First-principles data

According to r2SCAN, GdLa7O12 (space group I2_12_12_1) has an elastic constant (C44) of 50.7 GPa, an elastic constant (C55) of 50.5 GPa and an elastic constant (C66) of 51.6 GPa.
At the r²SCAN+U level, ZnV3O7 (space group Pnma) shows an elastic constant (C11) of 107 GPa, an elastic constant (C12) of 55.1 GPa, an elastic constant (C13) of 38.4 GPa, an elastic constant (C22) of 246 GPa, an elastic constant (C23) of 35.8 GPa and an elastic constant (C33) of 154 GPa.
At the r2SCAN level, AgIrLa2 (space group P2_1/m) shows an elastic constant (C46) of 0.0 GPa.
According to r²SCAN+rVV10, C22H42Si2 (space group P-1) has an elastic constant (C24) of -1.4 GPa, an elastic constant (C25) of -2.8 GPa, an elastic constant (C26) of 2.8 GPa, an elastic constant (C34) of -3.9 GPa, an elastic constant (C35) of -4.1 GPa and an elastic constant (C36) of 3.2 GPa.